In the lab, FeS2 (Pnnm) shows a standard entropy of 53.9 J/(mol K) (marcasite, 298.15 K). With DFT-r2SCAN, we obtain for marcasite FeS2 (Pnnm) a vibrational entropy at 50 K of 0.9 J/(mol K), a vibrational entropy at 100 K of 6.9 J/(mol K), a vibrational entropy at 200 K of 30.0 J/(mol K), a vibrational entropy at 298 K of 52.2 J/(mol K), a vibrational entropy at 600 K of 98.7 J/(mol K) and a vibrational entropy at 1000 K of 135.9 J/(mol K).

Calculations on AgBiCu2F8 (I422) with DFT-r2SCAN yield a vibrational entropy at 50 K of 42 J/(mol K), a vibrational entropy at 100 K of 119 J/(mol K), a vibrational entropy at 200 K of 253 J/(mol K), a vibrational entropy at 298 K of 353 J/(mol K), a vibrational entropy at 600 K of 548 J/(mol K) and a vibrational entropy at 1000 K of 698 J/(mol K).

With DFT-r2SCAN, we obtain for BaAg2SiSeS3 (Cm) a vibrational entropy at 50 K of 60.8 J/(mol K), a vibrational entropy at 100 K of 132.8 J/(mol K), a vibrational entropy at 200 K of 236.0 J/(mol K), a vibrational entropy at 298 K of 305.6 J/(mol K), a vibrational entropy at 600 K of 438.4 J/(mol K) and a vibrational entropy at 1000 K of 538.4 J/(mol K).

Calculations on ZnRh2Se4 (Fd-3m) with DFT-r2SCAN yield a vibrational entropy at 50 K of 17.5 J/(mol K), a vibrational entropy at 100 K of 66.5 J/(mol K), a vibrational entropy at 200 K of 156.8 J/(mol K), a vibrational entropy at 298 K of 219.8 J/(mol K), a vibrational entropy at 600 K of 337.4 J/(mol K) and a vibrational entropy at 1000 K of 425.6 J/(mol K).

Calculations on BaYInO4 (P21/c) with DFT-r2SCAN yield a vibrational entropy at 50 K of 15.4 J/(mol K), a vibrational entropy at 100 K of 50.4 J/(mol K), a vibrational entropy at 200 K of 120.4 J/(mol K), a vibrational entropy at 298 K of 175.0 J/(mol K), a vibrational entropy at 600 K of 285.6 J/(mol K) and a vibrational entropy at 1000 K of 372.4 J/(mol K).

Calculations on AgNb2F12 (P-1) with r²SCAN+rVV10 yield a vibrational entropy at 50 K of 56 J/(mol K), a vibrational entropy at 100 K of 146 J/(mol K), a vibrational entropy at 200 K of 298 J/(mol K), a vibrational entropy at 298 K of 412 J/(mol K), a vibrational entropy at 600 K of 646 J/(mol K) and a vibrational entropy at 1000 K of 830 J/(mol K).

With DFT-r2SCAN, we obtain for Zr6Co16Ge7 (Fm-3m) a vibrational entropy at 50 K of 41 J/(mol K), a vibrational entropy at 100 K of 209 J/(mol K), a vibrational entropy at 200 K of 560 J/(mol K), a vibrational entropy at 298 K of 815 J/(mol K), a vibrational entropy at 600 K of 1296 J/(mol K) and a vibrational entropy at 1000 K of 1662 J/(mol K).

When Cr3Si (Pm-3n) is measured, the standard entropy is 20.6 cal/(mol K) (298 K). Calculations on Cr3Si (Pm-3n) with DFT-r2SCAN yield a vibrational entropy at 50 K of 1.2 J/(mol K), a vibrational entropy at 100 K of 12.4 J/(mol K), a vibrational entropy at 200 K of 48.4 J/(mol K), a vibrational entropy at 298 K of 79.6 J/(mol K), a vibrational entropy at 600 K of 143.2 J/(mol K) and a vibrational entropy at 1000 K of 192.8 J/(mol K).